Simulation summary

Crystal & Symmetry & Method & Calculated band gap [eV] & experiment \\
\hline
C$_{15}$H$_{14}$N$_{2}$O$_{3}$ & C2/c & HSE06 & 3.8 & - \\
Ga$_{2}$SiS & I$\bar{4}$2d & HSE06 & 2.1 & - \\
GaBi$_{6}$O$_{12}$ & R$\bar{3}$ & HSE06 & 0.0 & - \\
Zn$_{11}$MnZr & C2/m & r2SCAN & 0.0 & - \\
In$_{2}$CdGeO$_{6}$ & R$\bar{3}$ & optB88-vdW & 1.0 & - \\
CaScCuTe3 & Cmcm & HSE06 & 0.9 & - \\
In3AlSe6 & Cm & HSE06+D3(BJ) & 1.0 & - \\
SnMnIr$_{2}$ & I4/mmm & r2SCAN & 0.0 & - \\
TiCu$_{2}$Li$_{2}$S$_{4}$ & I$\bar{4}$2m & HSE06 & 2.7 & - \\
Cs2HgSn3S8 & P212121 & HSE06 & 2.6 & band gap 2.72 eV (orthorhombic) \\
Hg$_{2}$NaCsF$_{8}$ & P$\bar{1}$ & HSE06 & 2.3 & - \\
Lu$_{2}$NBi & P4/nmm & HSE06 & 0.0 & - \\